Computed values

* CoSiSb in #61: DFT (PBE) net magnetic moment 0.00 μB per formula unit
* Mo3PtSe8 in R-3: PBEsol+SOC (remark: another spin order may be lower) net magnetic moment 3.85 μB per formula unit
* Hg2Nb2O7 in #227: r2SCAN meta-GGA net magnetic moment 0.00 μB per formula unit
* CoNi3Cu3 in #8: r2SCAN meta-GGA (remark: another spin order may be lower) net magnetic moment 3.82 μB per formula unit